Task: estimate the DFT (r2SCAN) result for the (11-1) facet of Ge2HfO7Sr [C2] (O termination above O and Hf and, on the other side, O termination above Sr).
Answer: mean surface energy 1.39 J/m² and mean tensile surface stress averaged over directions 1.4 N/m

Q: What does r2SCAN+rVV10 give for the (101) surface of Ge5AsTe4 [I4/mmm] (ending in Te over Ge, Te, Ge, Te, Ge and Te and, on the other side, ending in Ge over As)?
A: The mean surface energy is 0.40 J/m² and the mean tensile surface stress averaged over directions is 0.3 N/m.

Q: What does r2SCAN+rVV10 give for the (110) facet of Cu2GaInSe2Te2 [C2] (Cu termination above Se and, on the other side, Te termination above In)?
A: The mean surface energy is 0.53 J/m² and the mean tensile surface stress averaged over directions is 0.1 N/m.

Q: What does DFT (r2SCAN) give for the (001) facet of Al3CoMn2 [P4/mmm] (Al termination above Co and, on the other side, Mn termination above Al and Mn)?
A: The mean surface energy is 1.95 J/m² and the mean tensile surface stress averaged over directions is -1.2 N/m.